| crystal | space group | functional | refractive index n (λ → ∞) | electronic part of the relative permittivity (ε$_{el}$) | refractive index n (λ = 589 nm) | long-wavelength birefringence | birefringence at a wavelength of 589 nm | direct absorption onset at α = 1 μm⁻¹ [eV] |
|---|---|---|---|---|---|---|---|---|
| CsRbMgPb intermetallic | P2$_1$/m | r2SCAN shifted to the HSE06 gap | 3.43 | 11.8 | 2.48 | 0.661 | 0.624 | 0.68 |